Calculated properties

Task: estimate the r2SCAN result for TaVSi (P4/nmm).
Answer: V–V nearest-neighbor distance 2.50 Å, NN V–Si separation 2.51 Å and NN Ta–Si separation 2.61 Å

Task: estimate the r²SCAN+rVV10 result for C19H16N2O2 (P-1).
Answer: NN C–H separation 1.08 Å, NN C–O separation 1.21 Å, N–N nearest-neighbor distance 1.32 Å, NN C–N separation 1.34 Å and C–C nearest-neighbor distance 1.38 Å

Q: What does r2SCAN give for PrOsPO (P4/nmm)?
A: The NN Os–P separation is 2.34 Å and the NN Pr–O separation is 2.36 Å.

Q: What does r²SCAN+rVV10 give for Be1 I1 La2 Ni1 (P-6m2)?
A: The NN Ni–Be separation is 2.36 Å, the NN La–Ni separation is 2.98 Å and the NN La–I separation is 3.49 Å.

Task: estimate the r²SCAN+rVV10 result for Bi3 Pd2 Sr2 (Cmcm).
Answer: NN Pd–Bi separation 2.77 Å, NN Sr–Pd separation 3.15 Å and NN Sr–Bi separation 3.37 Å

Task: estimate the r²SCAN+rVV10 result for Ac1 Cu1 Sb2 (P4/nmm).
Answer: NN Cu–Sb separation 2.66 Å, Sb–Sb nearest-neighbor distance 3.13 Å and NN Ac–Sb separation 3.36 Å

Task: estimate the r2SCAN result for lanthanum calcium borate (C2).
Answer: NN B–O separation 1.34 Å, NN La–O separation 2.27 Å and NN Ca–O separation 2.35 Å

Task: estimate the r2SCAN result for Ac1 C1 F1 N2 (P21/m).
Answer: NN C–N separation 1.23 Å and NN Ac–F separation 2.50 Å

Task: estimate the r2SCAN result for Ba4 In2 O1 (I41/amd).
Answer: NN Ba–O separation 2.68 Å and In–In nearest-neighbor distance 3.58 Å

Task: estimate the r2SCAN result for As1 Rh6 Si3 Sr1 (P-6m2).
Answer: NN Rh–Si separation 2.45 Å, NN Rh–As separation 2.46 Å and NN Sr–Rh separation 3.09 Å

Task: estimate the r²SCAN+rVV10 result for Cs1 Gd1 S2 (P63/mmc).
Answer: NN Gd–S separation 2.79 Å and NN Cs–S separation 3.46 Å

Task: estimate the r²SCAN+rVV10 result for Br6 Ge1 Pm1 Tl1 (P312).
Answer: NN Ge–Br separation 2.80 Å, NN Pm–Br separation 2.87 Å and NN Tl–Br separation 3.26 Å

Task: estimate the r2SCAN result for F1 O3 Se1 Tm1 (P21/c).
Answer: NN Se–O separation 1.68 Å and NN Tm–F separation 2.15 Å

Q: What does r2SCAN give for Ba3CrO6 (Cmc21)?
A: The NN Cr–O separation is 1.64 Å and the NN Ba–O separation is 2.40 Å.

Task: estimate the r2SCAN result for Cu1 O9 Sb2 Sr3 (C2/m).
Answer: NN Cu–O separation 1.91 Å, NN Sb–O separation 1.93 Å and NN Sr–O separation 2.61 Å

Task: estimate the r²SCAN+rVV10 result for BaCuAs (P63/mmc).
Answer: NN Cu–As separation 2.49 Å and NN Ba–Cu separation 3.39 Å